With r2SCAN+rVV10, we obtain for CuAsF5 (P-1) a cell volume V of 201.3 Å³ and a number of formula units Z of 2.
Calculations on cubic TaC with revPBE yield a cell volume V of 90.48 Å³ and a number of atoms in the cell of 8.